Computed values

Task: estimate the hybrid DFT (HSE06) result for tetragonal Cu2La2Sb2N [I4/mmm].
Answer: volume of the unit cell (Z = 2) 322.0 Å³

Task: estimate the MACE-MPA-0 (machine-learned potential) result for Cu2CdGeSe3Te [Cm].
Answer: volume of the conventional unit cell (16 atoms) 405.8 Å³

Task: estimate the DFT (r2SCAN) result for scheelite-type yttrium orthovanadate.
Answer: unit cell volume (Z = 4) 283.9 Å³

Q: What does r2SCAN+rVV10 give for monoclinic Ba2C3 [C2/m]?
A: The unit-cell volume (10 atoms) is 202.9 Å³.

Q: What does optB86b-vdW give for cubic titanium (Ti) [Im-3m]?
A: The unit cell volume (2 atoms) is 33.46 Å³.

Task: estimate the PET-MAD-S 1.6+D3(BJ) (machine-learned potential) result for trigonal ordered In0.75Ga0.25Te0.5S0.5 [P3m1].
Answer: unit cell volume (8 atoms) 235.1 Å³

Q: What does DFT (r2SCAN) give for trigonal Ta3VC2P2 [P-3m1]?
A: The unit-cell volume (Z = 2) is 206.3 Å³.

Q: What does SCAN give for tetragonal gold(I) iodide (AuI) [P42/ncm]?
A: The volume of the conventional unit cell is 267.0 Å³, the number of atoms in the cell is 8 and the volume per atom is 33.37 Å³.

Task: estimate the PET-OMAD-S (machine-learned potential) result for Sc2SeI4 [I4/mmm].
Answer: volume of the unit cell (14 atoms) 404.0 Å³ and volume per atom 28.85 Å³

Task: estimate the DFT (r2SCAN) result for trigonal CaRuVO6 [P-31c].
Answer: unit cell volume 220.0 Å³, number of atoms in the cell 18 and volume per atom 12.22 Å³

Q: What does DFT-LDA give for zinc-blende indium bismuthide?
A: The unit cell volume is 291.1 Å³, the number of formula units Z is 4 and the volume per atom is 36.38 Å³.

Q: What does DFT (r2SCAN) give for Mg3InHf4Co6 [Pm]?
A: The unit cell volume is 224.8 Å³ and the number of formula units Z is 1.

Q: What does r2SCAN+U give for CuVO4 [C2/c]?
A: The unit cell volume is 357.8 Å³, the number of atoms in the cell is 24 and the volume per atom is 14.91 Å³.

Q: What does hybrid DFT (HSE06) give for monoclinic Na3ScCl6 [P21/c]?
A: The volume of the conventional unit cell (20 atoms) is 482.6 Å³ and the volume per atom is 24.13 Å³.

Task: estimate the DFT (r2SCAN) result for monoclinic Bi2B3O6(PO4) [C2].
Answer: cell volume (32 atoms) 385.9 Å³ and volume per atom 12.06 Å³

Q: What does PET-OMAD-S (machine-learned potential) give for orthorhombic CdMg4SSe4 [Imm2]?
A: The conventional cell volume is 515.5 Å³, the number of formula units Z is 2 and the volume per atom is 25.78 Å³.

Q: What does DFT (PBEsol) give for L12 Fe3Ni?
A: The cell volume is 42.26 Å³ and the number of atoms in the cell is 4.

Task: estimate the hybrid DFT (HSE06) result for lapieite (CuNiSbS3).
Answer: cell volume (24 atoms) 469.4 Å³ and volume per atom 19.56 Å³

Q: What does r2SCAN+rVV10 give for monoclinic FeCoNi3 [Cm]?
A: The conventional cell volume is 107.2 Å³ and the number of atoms in the cell is 10.

Q: What does DFT (PBEsol) give for triclinic Si6Ge3CSn2 [P1]?
A: The volume of the conventional unit cell is 246.2 Å³, the number of formula units Z is 1 and the volume per atom is 20.52 Å³.

Q: What does PET-MAD-S 1.6 (machine-learned potential) give for monoclinic Mo2NbCN2 [Pm]?
A: The volume of the conventional unit cell is 67.02 Å³ and the number of atoms in the cell is 6.

Task: estimate the LDA+SOC result for LiIrIn2 [Fm-3m].
Answer: cell volume V 261.5 Å³ and number of formula units Z 4

Q: What does DFT (PBEsol) give for hexagonal LiNbNCl [P-6m2]?
A: The cell volume is 104.9 Å³ and the number of formula units Z is 2.

Task: estimate the DFT (PBEsol) result for tetragonal RhGe2 [I4/mcm].
Answer: cell volume V 185.5 Å³ and number of atoms in the cell 12

Task: estimate the DFT (r2SCAN) result for orthorhombic Pd2In [Pnma].
Answer: unit cell volume 198.1 Å³ and number of formula units Z 4

Q: What does DFT-LDA give for wurtzite aluminum antimonide [P63mc]?
A: The unit cell volume (Z = 2) is 113.4 Å³.

Q: What does DFT (r2SCAN) give for orthorhombic La2PdIrO6 [Ima2]?
A: The unit cell volume (Z = 4) is 567.2 Å³.

Task: estimate the rVV10 result for monoclinic KEuSiS4 [P21].
Answer: unit cell volume (14 atoms) 354.1 Å³ and volume per atom 25.29 Å³

Task: estimate the DFT (r2SCAN) result for trigonal NaHf4Al4C7 [P-3m1].
Answer: unit cell volume 197.8 Å³ and number of formula units Z 1

Task: estimate the DFT (PBEsol) result for InAuI2 [C2/m].
Answer: unit cell volume 301.9 Å³ and number of atoms in the cell 8

Task: estimate the r2SCAN+rVV10 result for monoclinic double perovskite Sr2InNbO6.
Answer: volume of the unit cell (Z = 2) 266.2 Å³ and volume per atom 13.31 Å³

Task: estimate the DFT (PBEsol) result for tetragonal BaAgPO4 [I-4].
Answer: cell volume (Z = 2) 259.2 Å³